Computed values

[PET-OMat-S (machine-learned potential)] ScZnGa (P-62m): bulk elastic modulus = 76 GPa
[r²SCAN+rVV10] KI (No. 225): bulk elastic modulus = 14 GPa; vs experimental value: bulk modulus 11.7 GPa (rocksalt, 293 K)
[MACE-MPA-0+D3(BJ) (machine-learned potential)] ScAlWO6 (No. 163): bulk elastic modulus = 201 GPa
[r2SCAN meta-GGA] NiCu2Zn (No. 25): bulk elastic modulus = 165 GPa
[PET-OMat-S (machine-learned potential)] ZrTiSi3 (No. 65): bulk elastic modulus = 111 GPa
[r2SCAN meta-GGA] Sc5CoSn3 (No. 193): bulk elastic modulus = 79 GPa
[r2SCAN meta-GGA] KEuP3O9 (No. 188): bulk elastic modulus = 40 GPa
[DFT-LDA] Sc3InO (Pm-3m): bulk elastic modulus = 118 GPa